First-principles data

Q: What does r²SCAN with HSE06's shift give for amorphous Sn0.4Ga0.33Zn0.27Ox (remark: a learned potential made the glass)?
A: The refractive index at 633 nm is 2.001.

Q: What does r²SCAN with HSE06's shift give for amorphous Sn0.56Zn0.32Si0.12Ox (remark: a learned potential made the glass)?
A: The refractive index at 633 nm is 1.985.

Task: estimate the r²SCAN with HSE06's shift result for amorphous In0.79Ge0.21Ox (remark: a learned potential made the glass).
Answer: refractive index at 633 nm 2.061

Q: What does r²SCAN with HSE06's shift give for amorphous Al0.69La0.2Mg0.11Ox (remark: a learned potential made the glass)?
A: The refractive index at 633 nm is 1.770.